Calculated properties

| formula | symmetry | theory | result |
|---|---|---|---|
| KNaCl2 | R-3m | vdW-DF3-opt2 | conventional cell volume (hexagonal axes) 309.8 Å³; number of formula units Z 3 |
| Pt5GaP | P4/mmm | WC | conventional cell volume 105.1 Å³; number of atoms in the cell 7 |
| PbZnTe2 | Amm2 | rev-vdW-DF2 | conventional cell volume (8 atoms) 240.5 Å³ |
| In3Hf2Mg | P4/mmm | DFT (r2SCAN) | conventional cell volume (Z = 1) 129.6 Å³ |
| Al5PSb4 | R3m | DFT-PBEsol | conventional cell volume (hexagonal axes, 30 atoms) 823.3 Å³ |
| CuCsH2 | Fd-3m | DFT (r2SCAN) | conventional cell volume (32 atoms) 518.7 Å³ |
| Zn3Ni2 | P21/m | DFT (r2SCAN) | conventional cell volume 239.4 Å³; number of formula units Z 4 |
| TaGaCu4O8 | I-4m2 | DFT-PBEsol | conventional cell volume (28 atoms) 321.9 Å³ |
| Rh2CuAl | P4mm | DFT-PBEsol | conventional cell volume (Z = 1) 51.77 Å³ |
| AlNi14Co | Amm2 | DFT (r2SCAN) | conventional cell volume 341.1 Å³; number of formula units Z 2; volume per atom 10.66 Å³ |
| TiNbAl4 | Amm2 | MACE-MPA-0 (machine-learned potential) | conventional cell volume (Z = 2) 191.1 Å³ |
| RhTl2 | I4/mcm | DFT (r2SCAN) | conventional cell volume 258.8 Å³; number of formula units Z 4 |
| α′-FeCo | - | optB86b-vdW | conventional cell volume 22.30 Å³; number of atoms in the cell 2 |
| Cd4S2SeTe | R3m | PET-OMAD-S (machine-learned potential) | conventional cell volume (hexagonal axes) 666.2 Å³; number of formula units Z 3 |
| InAsO3 | Pnma | r2SCAN+rVV10 | conventional cell volume 248.0 Å³; number of formula units Z 4 |
| CdSe | P63/mmc | MACE-MPA-0 (machine-learned potential) | conventional cell volume (4 atoms) 95.60 Å³ |
| TaInBa2O6 | P4/mmm | PET-OMat-S (machine-learned potential) | conventional cell volume 149.1 Å³; number of formula units Z 1 |
| β-Ge3N4 | - | DFT-PBE | conventional cell volume (14 atoms) 180.0 Å³; volume per atom 12.86 Å³ |
| Th2Sb | I4/mmm | DFT (r2SCAN) | conventional cell volume (Z = 4) 368.9 Å³ |
| InGe | F-43m | r2SCAN+rVV10 | conventional cell volume (8 atoms) 229.1 Å³; volume per atom 28.64 Å³ |
| Au5Ge | P-1 | PET-OMAD-S (machine-learned potential) | conventional cell volume 102.8 Å³; number of formula units Z 1 |
| AuNiCs2O4 | Amm2 | r2SCAN+U | conventional cell volume 374.9 Å³; number of atoms in the cell 16 |
| HfZrNb2Se8 | P2/m | DFT-PBE | conventional cell volume 263.4 Å³; number of formula units Z 1; volume per atom 21.95 Å³ |
| Mg2STe | R3m | DFT (LDA) | conventional cell volume (hexagonal axes) 319.5 Å³; number of formula units Z 3 |